Computed values

According to r2SCAN, La₂FeSi₂ (C2/m, monoclinic) has a net moment per formula unit of 0.00 μB.
At the r2SCAN level, Rh₄Sn₃As (R3, rhombohedral) shows a net moment per formula unit of 0.00 μB.
According to MVS, CrMn₂AuN (P4/mmm, tetragonal) (remark: another spin order may be lower) has a net moment per formula unit of 9.63 μB.
According to SCAN+rVV10, VSe₂ (P6̄m2, hexagonal) (remark: other calculations of this phase find no net moment) has a net moment per formula unit of 1.00 μB.
At the r2SCAN level, Sr₂Ag(BO₃)₂ (C2/m, monoclinic) shows a net moment per formula unit of 0.00 μB.
According to r2SCAN, LiZrSe₂ (I4₁/amd, tetragonal) has a net moment per formula unit of 0.00 μB.
At the r²SCAN+rVV10 level, K₁₆ZnO₂(CN₂)₇ (C2/m, monoclinic) shows a net moment per formula unit of 0.00 μB.
According to LDA, L12 VPt₃ (remark: doubtful) has a net moment per formula unit of 1.25 μB.
At the r2SCAN level, RbOH·H₂O (Cm, monoclinic) shows a net moment per formula unit of 0.00 μB.
At the r2SCAN level, NdTeCl (P4/nmm) (remark: other calculations of this phase find no net moment) shows a net moment per formula unit of 3.00 μB.
According to r2SCAN, W₂CoGa (Fm3̄m, cubic) (remark: another spin order may be lower) has a net moment per formula unit of 1.96 μB.
According to r2SCAN, Mo4TcGeB2 (I4/mcm) has a net moment per formula unit of 0.00 μB.
According to HSE06, Tl₂Sr₂Pb₂Mg₃Ge₄S₁₆ (I4̄2d, tetragonal) has a net moment per formula unit of 0.00 μB.
At the r²SCANh level, Ag2HgSiSe4 (Pmn21) shows a net moment per formula unit of 0.00 μB.
At the vdW-DF3-opt2 level, BeRe₂O₈ (C2/m, monoclinic) shows a net moment per formula unit of 0.00 μB.
At the HSEsol level, HfICl (Pnma) shows a net moment per formula unit of 0.00 μB.
According to r2SCAN, Zn₃Sb₄O₆F₆ (I4̄3m, cubic) has a net moment per formula unit of 0.00 μB.
At the r2SCAN level, SnGeF6 (R-3) shows a net moment per formula unit of 0.00 μB.
At the HSE12 level, CoCd2O3 (Cc) (remark: not the ground state) shows a net moment per formula unit of 3.0 μB.
At the r2SCAN level, EuPt₂H₆ (P4/mmm, tetragonal) shows a net moment per formula unit of 0.00 μB.
According to r2SCAN, CsBeSiH₅ (Pnnm, orthorhombic) has a net moment per formula unit of 0.00 μB.
According to r2SCAN, Sc5Co4Ru (P4/mmm) has a net moment per formula unit of 0.00 μB.
At the r²SCAN+rVV10 level, InGaAl₃As₅ (P1, triclinic) shows a net moment per formula unit of 0.00 μB.
At the r2SCAN level, PtZn₃ (Pm3̄n, cubic) shows a net moment per formula unit of 0.00 μB.